Calculated properties

Compound & Space group & Functional & Result \\
\hline
C$_{16}$H$_{17}$NO$_5$ & P$\bar{1}$, no. 2 & r2SCAN+rVV10 & avg. Bader charge (C) 0.28 e; avg. Bader charge (H) 0.17 e; avg. Bader charge (O) -1.24 e; avg. Bader charge (N) -1.19 e \\
SnNb$_{14}$Sb & Cmmm, no. 65 & r2SCAN & avg. Bader charge (Nb) 0.13 e; avg. Bader charge (Sn) -0.83 e; avg. Bader charge (Sb) -1.03 e \\
PtIr$_2$Mn & P4/mmm, no. 123 & r2SCAN & avg. Bader charge (Mn) 1.07 e; avg. Bader charge (Ir) -0.31 e; avg. Bader charge (Pt) -0.46 e \\
ZnFe$_2$ & I4$_1$/amd, no. 141 & r2SCAN & avg. Bader charge (Fe) 0.05 e; avg. Bader charge (Zn) -0.11 e \\
O1-TiLiS$_2$ & - & r2SCAN & avg. Bader charge (Li) 0.90 e; avg. Bader charge (Ti) 1.71 e; avg. Bader charge (S) -1.30 e \\
Au$_{12}$Pd$_3$V & P4/mmm, no. 123 & r2SCAN & avg. Bader charge (V) 1.26 e; avg. Bader charge (Pd) 0.06 e; avg. Bader charge (Au) -0.12 e \\
NbAgCs$_2$Se$_4$ & Fddd, no. 70 & r2SCAN+rVV10 & avg. Bader charge (Cs) 0.81 e; avg. Bader charge (Ag) 0.22 e; avg. Bader charge (Nb) 1.66 e; avg. Bader charge (Se) -0.87 e \\
Li3CdSi & Cmcm & r2SCAN & avg. Bader charge (Li) 0.85 e; avg. Bader charge (Cd) -0.62 e; avg. Bader charge (Si) -1.93 e \\